Simulation summary

compound	symmetry	system	method	remark	result
Zr2Ir	I4/mcm	-	HSE06	-	lowest optical phonon frequency at Γ (imaginary shown as negative) 87.17 cm-1
HRhTe2	Pmn21	-	HSE06+D3(BJ)	-	lowest optical phonon frequency at Γ (imaginary shown as negative) 45.34 cm-1
AgCuHfSe3	Cmcm	-	PET-OMat-S (machine-learned potential)	-	lowest optical phonon frequency at Γ (imaginary shown as negative) 35.14 cm-1
Sc2In2AlN5	R-3m	-	PBEsol	-	lowest optical phonon frequency at Γ (imaginary shown as negative) 94.26 cm-1; relative permittivity ε_r (electronic contribution, averaged over directions) 8.926; isotropic average of the lattice thermal conductivity tensor at room temperature 8.188 W/(m·K); in-plane (⊥ c) lattice thermal conductivity at room temperature 9.167 W/(m·K); c-axis κ_lat at room temperature 6.230 W/(m·K); orientation-averaged phonon thermal conductivity at room temperature for isotopically pure material 8.195 W/(m·K)
LaAuGe2	R-3m	-	HSE12s	-	lowest optical phonon frequency at Γ (imaginary shown as negative) 91.06 cm-1
MgZn4S2Se3	R3m	-	PBEsol	-	lowest optical phonon frequency at Γ (imaginary shown as negative) 35.09 cm-1; relative permittivity ε_r (electronic contribution, averaged over directions) 6.378; n_∞ (orientational average) 2.526; refractive index difference n_e − n_o -0.062
Hg2Zn2SSe3	R3m	-	MACE-MPA-0 (machine-learned potential)	-	lowest optical phonon frequency at Γ (imaginary shown as negative) 18.14 cm-1
La2PtAgZn4	Amm2	-	SevenNet-l3i5 (machine-learned potential)	-	lowest optical phonon frequency at Γ (imaginary shown as negative) 39.70 cm-1
Ta6Cd3Ag	Amm2	-	r²SCAN	-	lowest optical phonon frequency at Γ (imaginary shown as negative) 46.13 cm-1
L12 VPd3	-	+1.6% isotropic strain within the (111) plane	PBEsol	not the ground state	lowest optical phonon frequency at Γ (imaginary shown as negative) 127.5 cm-1
IrAsTe	Pca21	-	PBEsol	-	lowest optical phonon frequency at Γ (imaginary shown as negative) 102.0 cm-1
ScWF6	Fm-3m	-	r²SCAN	-	lowest optical phonon frequency at Γ (imaginary shown as negative) 50.28 cm-1
IrCuZnGa	I-4m2	-	PET-OMAD-S (machine-learned potential)	-	lowest optical phonon frequency at Γ (imaginary shown as negative) 104.6 cm-1
KAlC2O6	R-3	-	r²SCAN	-	lowest optical phonon frequency at Γ (imaginary shown as negative) 128.6 cm-1; relative permittivity ε_r (electronic contribution, averaged over directions) 2.471; n_∞ (orientational average) 1.572; refractive index difference n_e − n_o -0.173
HfMnPtRh	F-43m	-	r²SCAN	-	lowest optical phonon frequency at Γ (imaginary shown as negative) 109.4 cm-1
ZrPd3Au2	Cmmm	+2% isotropic strain within the (001) plane	r²SCAN	-	lowest optical phonon frequency at Γ (imaginary shown as negative) 69.29 cm-1